According to r²SCAN, Ta7Nb11Te24 in Pm has a plasma frequency ωp along b of 2.92 eV, an ωp,c of 0.37 eV and a Drude plasma frequency anisotropy ratio at the r2SCAN level (largest over second largest of the three axes) of 7.8.